Calculated properties

| crystal | space group | method | result |
|---|---|---|---|
| MgGa2Te4 | I-42m | r²SCAN+rVV10 and r²SCAN | stiffness coefficient c11 53.0 GPa; stiffness coefficient c12 38.4 GPa; stiffness coefficient c13 22.3 GPa; stiffness coefficient c33 42.4 GPa; stiffness coefficient c44 18.8 GPa; stiffness coefficient c66 34.1 GPa |
| Sc2Ni2Ga | C2/c | DFT (r2SCAN) | stiffness coefficient c46 4.0 GPa |
| NH4Sn(SO4)F | P21/c | r²SCAN+rVV10 | stiffness coefficient c44 8.1 GPa; stiffness coefficient c55 14.9 GPa; stiffness coefficient c66 18.0 GPa; stiffness coefficient c15 -3.0 GPa; stiffness coefficient c25 -5.6 GPa; stiffness coefficient c35 -4.6 GPa |
| Ba2AuAl6Si4 | R-3m | DFT (r2SCAN) | stiffness coefficient c11 133 GPa; stiffness coefficient c12 38.2 GPa; stiffness coefficient c13 35.9 GPa; stiffness coefficient c33 124 GPa; stiffness coefficient c44 35.4 GPa; stiffness coefficient c14 13.6 GPa |